First-principles data

(1 0 1)-oriented HgBeS2 surface [I-42d], terminated by half a layer of S over Hg, from the bulk band edges by DFT (r2SCAN) → surface IP 6.55 eV
(1 0 0)-oriented TiGeO4 surface [Cmmm] by DFT (r2SCAN) → surface IP 7.83 eV
alpha-YSF [P4/nmm], (100) surface, ending in YSF over YSF, from the bulk band edges by hybrid DFT (HSE06) → surface IP 6.18 eV
(0001)-oriented LaOI surface [R-3m] by DFT (r2SCAN) → surface IP 6.67 eV